ScPoBr (Pmmn) was studied in r2SCAN+rVV10, where its constant-volume heat capacity at 50 K equals 36.3 J/(mol K), its constant-volume heat capacity at 100 K equals 57.6 J/(mol K), its constant-volume heat capacity at 200 K equals 69.3 J/(mol K), its constant-volume heat capacity at 298 K equals 72.3 J/(mol K), its constant-volume heat capacity at 600 K equals 74.1 J/(mol K) and its constant-volume heat capacity at 1000 K equals 74.7 J/(mol K).

Within PBEsol+DMFT, Hf2MoRu (P4/mmm) is found to have a linear specific heat coefficient γ of 8.244 mJ/(mol K²).

TiCo8 (I4/mmm) (uniaxial strain ε = -0.8% along [001]) was studied in PBEsol+DMFT, where its linear specific heat coefficient γ equals 98.82 mJ/(mol K²).

Within r2SCAN, LaRuZn11 (C2/m) is found to have a ΔE_hull of 48 meV/atom, a cohesion energy of 2.25 eV atom⁻¹, a DOS at the Fermi level of 0.36 per eV per atom, an unenhanced Sommerfeld coefficient γ of 10.9 mJ/(mol K²) and a mass density of 7.76 g/cm³.

HfCuGe (I4/mmm) was studied in r2SCAN, where its ΔE_hull equals 0.0 meV/atom, its cohesion energy equals 5.26 eV atom⁻¹, its DOS at the Fermi level equals 0.24 per eV per atom, its unenhanced Sommerfeld coefficient γ equals 1.71 mJ/(mol K²), its mass density equals 10.96 g/cm³ and its ΔEf with SOC equals -0.548 eV atom⁻¹.

Within r2SCAN+rVV10, glassy germanium-arsenic-selenium (14 at.% Ge, 22 at.% As and 64 at.% Se) (remark: a learned potential made the glass) is found to have a vibrational entropy at 300 K of 4.92 k_B per atom and a zero-point vibrational energy (ZPVE) of 27.4 meV/atom.

GdTa7O19 (P-6c2) was studied in r2SCAN, quasi-harmonic to first order, at constant pressure, with the electrons' part, if any, where its r2SCAN isobaric heat capacity at 300 K equals 508 J/(mol K).

YMn3Ga9 (C2/m) (-1.5% uniaxial strain along [001]) was studied in PBEsol+DMFT, where its linear specific heat coefficient γ equals 62.27 mJ/(mol K²).

Within r2SCAN, CaSc2S3 (P-3m1) is found to have a ΔE_hull of 26 meV/atom, a cohesion energy of 5.38 eV atom⁻¹, a DOS at the Fermi level of 0.33 per eV per atom, an unenhanced Sommerfeld coefficient γ of 4.68 mJ/(mol K²) and a mass density of 3.26 g/cm³.

Y3Zn11 (Immm) was studied in r2SCAN, where its vibrational contribution to the entropy at 50 K equals 60 J/(mol K), its vibrational contribution to the entropy at 100 K equals 193 J/(mol K), its vibrational contribution to the entropy at 200 K equals 396 J/(mol K), its vibrational contribution to the entropy at 298 K equals 528 J/(mol K), its vibrational contribution to the entropy at 600 K equals 766 J/(mol K) and its vibrational contribution to the entropy at 1000 K equals 944 J/(mol K).

AlRh (I41/amd) was studied in PBEsol+DMFT, where its linear specific heat coefficient γ equals 5.192 mJ/(mol K²).

Sc4Ru2CuIn (R-3m) was studied in r2SCAN, where its ΔE_hull equals 85 meV/atom, its cohesion energy equals 4.86 eV atom⁻¹, its DOS at the Fermi level equals 0.53 per eV per atom, its unenhanced Sommerfeld coefficient γ equals 9.92 mJ/(mol K²) and its mass density equals 6.54 g/cm³.

the ZrTiAg (110) surface (P4/nmm) (d_slab = 9.8 Å) was studied in PBEsol+DMFT, where its linear specific heat coefficient γ equals 11.670 mJ/(mol K²).

MnAu4 (C2/m) was studied in r2SCAN, where its ΔE_hull equals 43 meV/atom, its cohesion energy equals 3.54 eV atom⁻¹, its DOS at the Fermi level equals 0.33 per eV per atom, its unenhanced Sommerfeld coefficient γ equals 3.85 mJ/(mol K²), its mass density equals 16.17 g/cm³ and its ΔEf with SOC equals -0.162 eV atom⁻¹. In the lab, MnAu4 (ordered tetragonal, I4/m) shows a density of 16.7 g/cm³.

Within r2SCAN, Hf4SiC2As (P-6m2) is found to have a ΔE_hull of 87 meV/atom, a cohesion energy of 6.99 eV atom⁻¹, a DOS at the Fermi level of 0.31 per eV per atom, an unenhanced Sommerfeld coefficient γ of 5.92 mJ/(mol K²), a mass density of 11.15 g/cm³ and a ΔEf with SOC of -0.963 eV atom⁻¹.

Within PBEsol+DMFT, TiPt5P (P4/mmm) is found to have a linear specific heat coefficient γ of 10.962 mJ/(mol K²).

Within r2SCAN, ZnGaON (Pmc21) is found to have a vibrational contribution to the entropy at 50 K of 4.4 J/(mol K), a vibrational contribution to the entropy at 100 K of 19.2 J/(mol K), a vibrational contribution to the entropy at 200 K of 50.4 J/(mol K), a vibrational contribution to the entropy at 298 K of 77.6 J/(mol K), a vibrational contribution to the entropy at 600 K of 137.2 J/(mol K) and a vibrational contribution to the entropy at 1000 K of 185.6 J/(mol K).

Ag (R-3m) was studied in r2SCAN, where its ΔE_hull equals 0.0 meV/atom, its cohesion energy equals 2.87 eV atom⁻¹, its DOS at the Fermi level equals 0.27 per eV per atom, its unenhanced Sommerfeld coefficient γ equals 0.64 mJ/(mol K²) and its mass density equals 10.35 g/cm³. Measurements on Ag (Fm-3m) find a cohesive energy of 284.9 kJ/mol, a Sommerfeld coefficient of 0.645 mJ/(mol K²) (low-temperature heat capacity) and a density of 10.5 g/cm³ (pure).

Ba2AmTeO6 (R-3) was studied in r2SCAN, where its ΔE_hull equals 100 meV/atom, its cohesion energy equals 5.07 eV atom⁻¹, its DOS at the Fermi level equals 0.08 per eV per atom, its unenhanced Sommerfeld coefficient γ equals 2.0 mJ/(mol K²), its mass density equals 7.59 g/cm³ and its ΔEf with SOC equals -2.512 eV atom⁻¹.

AlHfF7 (P21/c) was studied in r2SCAN, harmonic, at constant volume, where its r²SCAN-calculated harmonic lattice heat capacity Cv at 298 K equals 176.4 J/(mol K).

Within r2SCAN+rVV10, Li3Ba2HgSb4 (P-4m2) is found to have a ΔE_hull of 0.0 meV/atom, a cohesion energy of 3.01 eV atom⁻¹, a DOS at the Fermi level of 0.08 per eV per atom, an unenhanced Sommerfeld coefficient γ of 1.9 mJ/(mol K²), a mass density of 6.13 g/cm³ and a ΔEf with SOC of -0.896 eV atom⁻¹.

Within r2SCAN, melt-quenched amorphous iron-molybdenum-boron (78 at.% Fe, 9 at.% Mo and 13 at.% B) (remark: a learned potential made the glass) is found to have a vibrational entropy at 300 K of 3.26 k_B per atom and a zero-point vibrational energy (ZPVE) of 43.4 meV/atom.

Within r2SCAN, SmAgPb (P63mc) (remark: 4f levels left out) is found to have a ΔE_hull of 0.0 meV/atom, a DOS at the Fermi level of 0.13 per eV per atom, an unenhanced Sommerfeld coefficient γ of 0.90 mJ/(mol K²), a mass density of 10.07 g/cm³ and a ΔEf with SOC of -0.568 eV atom⁻¹.

Within r2SCAN, BaRh2B2 (Fddd) is found to have a ΔE_hull of 47 meV/atom, a cohesion energy of 5.59 eV atom⁻¹, a DOS at the Fermi level of 0.23 per eV per atom, an unenhanced Sommerfeld coefficient γ of 2.75 mJ/(mol K²) and a mass density of 7.57 g/cm³.